DFT results

HfMnSi (space group P-62m) by r2SCAN → ΔH_f -0.7 eV atom⁻¹
MgPt5As (space group P4/mmm), neutral As vacancy, As-rich by r2SCAN → unrelaxed defect formation energy 3.73 eV, ΔM_net 0.0 μ_B
RbLiSnF6 (space group P312) by G0W0+BSE → binding energy of the first direct exciton 3.214 eV, spectral position of the lowest-energy bright exciton 7.419 eV, n_BSE(589 nm) 1.394
Ta12WO33 (space group C2), holes by r2SCAN + spin-orbit coupling (remark: The holes are so heavy that they may hop rather than move in bands, which the calculation assumes) → maximum power factor per unit relaxation time (PF/τ) at 300 K 3.1 ×10¹⁰ W/(m K² s), maximum power factor per unit relaxation time (PF/τ) at 600 K 4.5 ×10¹⁰ W/(m K² s), maximum power factor per unit relaxation time (PF/τ) at 900 K 5.2 ×10¹⁰ W/(m K² s)
Zn3Al2Se6 (space group R3), at 600 K by r2SCAN → frequency below which phonons contribute 50% of κ_L in 100 nm grains 43 cm-1, frequency below which phonons contribute 90% of κ_L in 100 nm grains 89 cm-1
K2CdSnS4 (space group C2), +1.6% uniaxial deformation along [010] by r2SCAN+D3(BJ)-ATM (remark: without LO-TO splitting) → highest-frequency Γ mode without LO–TO splitting 355 cm-1
FrKCl2 (space group R-3m), substitutional Ba on the K site, 1 out of 7 by r2SCAN+rVV10 (remark: doubtful: the moment doesn't fit the electron count, so bands are partly filled on this k-mesh) → net μ_spin per cell 0.750 μ_B, maximum site-projected spin moment 0.110 μ_B
HfIrRh2 (space group P4/mmm) by PBEsol → c33 405.4 GPa, c44 187.7 GPa, isotropically averaged Drude plasma energy 6.168 eV, free-carrier plasma energy in the ab plane 5.961 eV, c-axis Drude plasma frequency 6.563 eV, directionally averaged resistivity–mean free path product 7.509 10⁻¹⁶ Ω m²